Computed values

rhombohedral Rb$_{2}$K$_{2}$HgBi$_{2}$ intermetallic [R$\bar{3}$m]; DFT-HSE06; calculated band gap E$_{g}$ 0.9 eV
Sc2CuAl3 [R-3m]; DFT-r2SCAN; vibrational free energy at 50 K 41 meV atom⁻¹; vibrational free energy at 100 K 39 meV atom⁻¹; vibrational free energy at 200 K 26 meV atom⁻¹; vibrational free energy at 298 K 3 meV atom⁻¹; vibrational free energy at 600 K -108 meV atom⁻¹; vibrational free energy at 1000 K -314 meV atom⁻¹
SrMn2(P2O7)2 [P-1]; r²SCAN+U; E_above_hull 0.0 meV atom⁻¹; ρ$_{calc}$ 3.52 g cm⁻³
cubic K$_{3}$SbS$_{3}$ [P2$_{1}$3]; r²SCAN+rVV10; formation enthalpy -1.2 eV atom⁻¹
tetragonal Mo$_{5}$B$_{2}$P [I4/mcm]; DFT-r2SCAN; interband part of Im ε(ω) at a photon energy of 3 eV 13; interband part of Im ε(ω) at a photon energy of 5 eV 14
Sc4BSb2 [I4/mmm]; SCAN+rVV10; volume 22 Å³/atom
hexagonal Ca$_{3}$AgGa$_{3}$Si$_{2}$ (calcium silver gallium silicide) [P$\bar{6}$2m]; DFT-r2SCAN; wavelength of the dip in R(λ) 400 nm; minimum reflectance of the dip 50 %
monoclinic NbSn$_{2}$Se$_{6}$ (niobium tin selenide) [C2/m], pressure: 2 GPa; rev-vdW-DF2; average DOS within approximately ±0.2 eV of the Fermi level 0.303 states/eV per atom
glassy Y$_{2}$O$_{3}$, point defect Be$_{\mathrm{Y}}$, site average; DFT-r2SCAN (remark: the same calculation in HSE06 failed its lab check; a learned potential made the glass); transition level ε(−1/0) measured from the VBM 0.33 eV
P63/mmc Ti(0001) on P-3m1 Ba5Nb4O15(0001); r²SCAN+rVV10; minimum distance across the interface d$_{min}$ 1.91 Å; interfacial dipole energy 2.41 eV
hexagonal Y$_{3}$RhPd$_{2}$Sn$_{3}$ intermetallic [P$\bar{6}$2m]; DFT-r2SCAN; ρλ product along the least favorable axis 45.6 ×10⁻¹⁶ Ω m²
trigonal Ta$_{3}$VGa$_{2}$C$_{2}$ (tantalum vanadium gallium carbide) [P3m1]; DFT-r2SCAN; DOS at the Fermi level 0.38 per eV per atom